First-principles data

Task: estimate the DFT-r2SCAN result for Cu2ZnTiTe4 in P31 (temperature: 300).
Answer: lattice thermal conductivity along [001] at 300 K obtained by solving the BTE with r2SCAN force constants 4.29 W/(m·K)

Task: estimate the DFT-r2SCAN result for ZnSiP2 in P-4m2 (temperature: 300).
Answer: lattice thermal conductivity along [001] at 300 K obtained by solving the BTE with r2SCAN force constants 26.67 W/(m·K) and increase in κ_L from natural abundance to isotopically pure at 300 K in r2SCAN 5.0 %